| formula | space group | functional | distance to the next valence band [eV] |
|---|---|---|---|
| Na3Sr(CO3)(PO4) | P21 | DFT-r2SCAN | 0.00 |
| BaHfF6 | Fm-3m | DFT-r2SCAN | 0.00 |
| Y2O2Te | I4/mmm | DFT-r2SCAN | 1.44 |
| CaMoN3 | C2/m | DFT-r2SCAN | 0.24 |
| Al₂TeSCl₂ | Cm | r²SCAN+rVV10 | 0.46 |
| InLa₂K₃S₆ | C2/m | r²SCAN+rVV10 | 0.00 |
| InTlK₂Cl₆ | R3 | r²SCAN+rVV10 | 0.91 |
| Th₂PON | P3m1 | DFT-r2SCAN | 0.00 |
| Rb3BP2 | C2/c | r²SCAN+rVV10 | 0.01 |
| RaB₂H₆ | R3m | r²SCAN+rVV10 | 1.11 |
| K3NdDy2O6 | C2/m | DFT-r2SCAN | 0.00 |
| Al₂Si₄O₁₂ | P1̄ | r²SCAN+rVV10 | 1.07 |